Task: estimate the r2SCAN+rVV10 result for glassy Zr0.53Ta0.4Lu0.07Ox (remark: a learned potential made the glass).
Answer: minimum thermal conductivity κ_min at 300 K from the Cahill model 0.88 W/m-K, high-temperature k_min from the Cahill model 0.97 W/m-K, longitudinal speed of sound 4.66 km s⁻¹ and transverse speed of sound 2.50 km s⁻¹

Task: estimate the DFT-PBEsol result for lithium zinc antimonide (space group F-43m, no. 216).
Answer: bulk modulus B0 47 GPa

Q: What does DFT-r2SCAN give for Ge on Ga's site in amorphous InGaZnO4 (mean over sites, Fermi level at the valence band's top, against Ge and α-Ga) (remark: the same calculation in HSE06 failed its lab check; a learned potential made the glass; only 2 of 6 sites gave a value)?
A: The formation energy of the defect with charge -1 is 3.79 eV.

Task: estimate the r2SCAN+rVV10 result for Ba3In2O6(001) covered by rhombohedral CuAlO2(01-12).
Answer: work of separation 1.03 J/m², d_min (film–substrate) 1.91 Å and interface dipole potential step ΔV 1.89 eV

Q: What does DFT-r2SCAN give for Eu2Ge (space group Pnma, no. 62)?
A: The CIELAB lightness L* is 73, the a* coordinate in CIELAB color space is 0.00, the b* is 0.00 and the CIE 1976 a,b chroma is 0.00.

Q: What does DFT-HSE06 give for VCuO2 (space group P63/mmc, no. 194) (in the unit cell of ScCuO2)?
A: The magnetic moment per atom is 0.50 Bohr magnetons per atom.

Task: estimate the DFT-r2SCAN result for Li2PbTiO4 (space group Pmn21, no. 31).
Answer: Vzz(Ti) 2.91 ×10²¹ V/m², EFG asymmetry (Ti) 0.08, magnitude of CQ(Ti) 17.4 MHz and highest Ti NQR frequency 3.73 MHz

Q: What does SevenNet-l3i5 (machine-learned potential) give for a neutral In vacancy (VIn) (site 5 of 5) in In5AlPSb5 (space group P1, no. 1) (36-atom simulation cell, with respect to the elemental phases)?
A: The energy of formation is 0.88 eV.

Task: estimate the r2SCAN+rVV10 result for C14H10BrMnN2O3S (space group P-1, no. 2).
Answer: Vzz(Mn) 4.51 ×10²¹ V/m², EFG asymmetry (Mn) 0.36, magnitude of CQ(Mn) 36.0 MHz, highest Mn NQR frequency 10.5 MHz, Vzz(S) -21.7 ×10²¹ V/m² and EFG asymmetry (S) 0.85

Task: estimate the DFT-r2SCAN result for Tl2PtF5 (space group Immm, no. 71).
Answer: density-of-states mass of conduction electrons 6.9 m_0, effective density of states in the conduction band at 300 K 4.6e+20 cm⁻³, spacing of the two lowest conduction bands in the spin channel of the CBM 0.45 eV, hole effective mass 0.39 m_0, hole DOS effective mass 7.1 m_0 and valence-band effective DOS at 300 K 4.8e+20 cm⁻³

Q: What does r2SCAN+rVV10 give for the 237Np Mössbauer spectrum of Tl3NpSe4 (space group C2/c, no. 15)?
A: The average isomer shift relative to NpAl2 is 1 mm/s.

Q: What does r2SCAN+U shifted to the HSE06 gap give for Na3Co(NO2)6 (space group R-3, no. 148)?
A: The refractive index n (λ → ∞) is 1.81, the high-frequency dielectric constant is 3.28, the refractive index at 589 nm is 1.88, the birefringence Δn at long wavelengths is 0.261, the Δn(589 nm) is 0.281 and the Abbe number (νd) is 16.
In experiments on Na3Co(NO2)6 (phase not stated), the refractive index is 1.787.